Computed values

Task: estimate the r²SCAN+rVV10 result for GaBa$_{2}$GeN [P2$_{1}$/m, no. 11] (calculated at 300 K).
Answer: phonon frequency below which 50% of the heat is carried 39 cm^-1 and phonon frequency below which 90% of the heat is carried 92 cm^-1

Q: What does DFT-r2SCAN give for CrOSe [C2/m, no. 12] (calculated at 300 K)?
A: The phonon frequency below which 50% of the heat is carried is 63 cm^-1 and the phonon frequency below which 90% of the heat is carried is 181 cm^-1.

Q: What does DFT-r2SCAN give for Ir$_{2}$AlSr$_{6}$O$_{12}$ [C2/m, no. 12] (calculated at 300 K)?
A: The phonon frequency below which 50% of the heat is carried is 60 cm^-1 and the phonon frequency below which 90% of the heat is carried is 152 cm^-1.

Q: What does r²SCAN+rVV10 give for CrAsS$_{3}$ [Pnma, no. 62] (calculated at 600 K)?
A: The phonon frequency below which 50% of the heat is carried is 84 cm^-1 and the phonon frequency below which 90% of the heat is carried is 161 cm^-1.

Q: What does DFT-r2SCAN give for Zn$_{2}$GeSiAs$_{4}$ [I$\bar{4}$, no. 82] (calculated at 300 K)?
A: The phonon frequency below which 50% of the heat is carried is 48 cm^-1 and the phonon frequency below which 90% of the heat is carried is 103 cm^-1.

Task: estimate the DFT-r2SCAN result for BeP$_{2}$ (beryllium diphosphide) [P2$_{1}$/c, no. 14] (calculated at 600 K).
Answer: phonon frequency below which 50% of the heat is carried 92 cm^-1 and phonon frequency below which 90% of the heat is carried 181 cm^-1

Task: estimate the DFT-r2SCAN result for W (tungsten) [Pm$\bar{3}$n, no. 223] (calculated at 600 K).
Answer: phonon frequency below which 50% of the heat is carried 110 cm^-1 and phonon frequency below which 90% of the heat is carried 173 cm^-1

Task: estimate the r²SCAN+U result for MnBa$_{3}$Sb$_{2}$O$_{9}$ [C2/c, no. 15] (calculated at 300 K).
Answer: phonon frequency below which 50% of the heat is carried 60 cm^-1 and phonon frequency below which 90% of the heat is carried 344 cm^-1

Q: What does DFT-r2SCAN give for orthorhombic BaZnTe2O7 [Ama2] (T/K = 300)?
A: The phonon frequency below which 50% of the heat is carried is 54 cm^-1 and the phonon frequency below which 90% of the heat is carried is 212 cm^-1.

Task: estimate the DFT-r2SCAN result for SrRuTeO6 [P312] (at 300 K).
Answer: phonon frequency below which 50% of the heat is carried 67 cm^-1 and phonon frequency below which 90% of the heat is carried 163 cm^-1

Q: What does DFT-r2SCAN give for SnGe$_{2}$O$_{4}$ [P4$_{2}$/mbc, no. 135] (calculated at 600 K)?
A: The phonon frequency below which 50% of the heat is carried is 44 cm^-1 and the phonon frequency below which 90% of the heat is carried is 138 cm^-1.

Q: What does DFT-r2SCAN give for Na2Ho2B2TeO10 [P21/c] (at 300 K)?
A: The phonon frequency below which 50% of the heat is carried is 55 cm^-1 and the phonon frequency below which 90% of the heat is carried is 136 cm^-1.